| Crystal | Space group | System | Theory | Result |
|---|---|---|---|---|
| Y4SnSeS2 | P2/m, no. 10 | - | r2SCAN meta-GGA | Vzz at the Sn nucleus 2.79 ×10²¹ V/m²; EFG asymmetry parameter η at the Sn site 0.35; Vzz at the Se nucleus 4.00 ×10²¹ V/m²; EFG asymmetry parameter η at the Se site 0.96 |
| LaY7O12 | C2/c | O vacancy, site 8f at 0.13 0.36 0.03 | r2SCAN with HSE06 band edges | number of unpaired electrons per defect of charge +2 0.00; number of unpaired electrons per defect of charge +1 1; number of unpaired electrons per defect of charge 0 0.00; number of unpaired electrons per defect of charge -1 1; number of unpaired electrons per defect of charge -2 2 |
| NbMn2Te6 | C2/m, no. 12 | -1.6% isotropic strain within the (010) plane | r2SCAN+rVV10 | calculated bandgap 0.00 eV |
| HfSn2S6 | P-31m, no. 162 | nanosheet, 2 layers thick | rVV10 | cleavage energy Ecl 0.35 J m-2 |
| Sr2FePdO6 | P2_1/c, no. 14 | - | r2SCAN+U | heat of formation -1.94 eV/atom |
| NiAs-type MoN | P6_3/mmc, no. 194 | shear strain of +3.6% between the [11-20] and [1-100] directions | r2SCAN meta-GGA | mean density of states in a window of roughly ±0.2 eV centred on EF 0.461 states/eV per atom; average vF 7.036 10⁵ m/s; ΔE vs. the undeformed cell 7.243 meV/atom; τ 6.671 GPa |
| MoN (10−11)–TiN (001) interface | - | - | r2SCAN+rVV10 | interface separation energy 2.69 J m-2; work of adhesion (capped at twice the metal surface energy) 2.69 J m-2; Young–Dupré contact angle 59 °; equilibrium interfacial distance d0 1.90 angstrom |
| CaMnN3 | Cmcm | - | r2SCAN + SOC | manganese orbital moment m_orb for S ∥ a -0.014 μ_B |